Within DFT-r2SCAN, tetragonal CaGaGeRh$_{2}$ (I4mm) is found to have a bulk modulus B of 106 GPa.